First-principles data

monoclinic RuFeSb4 [P2/m, monoclinic] / r2SCAN / plasma frequency 1.38 eV / rms Fermi velocity 2.54 ×10⁵ m/s / resistivity times mean free path 70.9 ×10⁻¹⁶ Ω m² / lowest plasma frequency 1.17 eV / highest plasma frequency 1.62 eV / resistivity times mean free path along best axis 62.3 ×10⁻¹⁶ Ω m²